First-principles data

DD-RSH-CAM predicts that K₃BP₂ [P4₂/mnm] has a calculated DD-RSH-CAM E_g(min. direct) − E_g(fundamental) of 0.03 eV.
DD-RSH-CAM with spin-orbit coupling predicts that Mg2TaN3 [C2/m] has a calculated DD-RSH-CAM E_g(min. direct) − E_g(fundamental) of 0.43 eV.
DD-RSH-CAM predicts that NaDyTi₂O₆ [Pmc2₁] (remark: 4f levels left out) has a calculated DD-RSH-CAM E_g(min. direct) − E_g(fundamental) of 0.06 eV.
DD-RSH-CAM with spin-orbit coupling predicts that sphalerite (ZnS) has a calculated DD-RSH-CAM E_g(min. direct) − E_g(fundamental) of 0.00 eV.
DD-RSH-CAM with spin-orbit coupling predicts that Tl2TeCl6 [Fm-3m] has a calculated DD-RSH-CAM E_g(min. direct) − E_g(fundamental) of 0.27 eV.
DD-RSH-CAM with spin-orbit coupling gives Ga₆S₇ [P3m1] a calculated DD-RSH-CAM E_g(min. direct) − E_g(fundamental) of 0.11 eV.
DD-RSH-CAM with spin-orbit coupling gives Cs2NaBiCl6 [Fm-3m] a calculated DD-RSH-CAM E_g(min. direct) − E_g(fundamental) of 0.34 eV.
DD-RSH-CAM with spin-orbit coupling predicts that K₄TeO₅ [I4] has a calculated DD-RSH-CAM E_g(min. direct) − E_g(fundamental) of 0.07 eV.
DD-RSH-CAM with spin-orbit coupling predicts that NaGeB₃ [Cm] has a calculated DD-RSH-CAM E_g(min. direct) − E_g(fundamental) of 0.24 eV.
DD-RSH-CAM with spin-orbit coupling predicts that Pb₂P₂Se₆ [P2₁/c] has a calculated DD-RSH-CAM E_g(min. direct) − E_g(fundamental) of 0.12 eV.
DD-RSH-CAM with spin-orbit coupling gives LiIn3Br6 [P21/c] a calculated DD-RSH-CAM E_g(min. direct) − E_g(fundamental) of 0.10 eV.
DD-RSH-CAM with spin-orbit coupling predicts that K₃BiBr₆ [R3] has a calculated DD-RSH-CAM E_g(min. direct) − E_g(fundamental) of 0.07 eV.
DD-RSH-CAM predicts that AlO(OH) [Pmn2₁] has a calculated DD-RSH-CAM E_g(min. direct) − E_g(fundamental) of 0.00 eV.
DD-RSH-CAM with spin-orbit coupling gives clinopyroxene CaZnGe2O6 [C2/c] a calculated DD-RSH-CAM E_g(min. direct) − E_g(fundamental) of 0.26 eV.
DD-RSH-CAM with spin-orbit coupling predicts that cubic ZnSe has a calculated DD-RSH-CAM E_g(min. direct) − E_g(fundamental) of 0.00 eV.
DD-RSH-CAM with spin-orbit coupling predicts that tetragonal BiOCl has a calculated DD-RSH-CAM E_g(min. direct) − E_g(fundamental) of 0.72 eV.